Calculated properties

compound	method	net change in energy since the start [eV]
Si: silicon with 1 P added and 3 Si removed, in charge state +1, structure 12452d	PBEsol	-0.46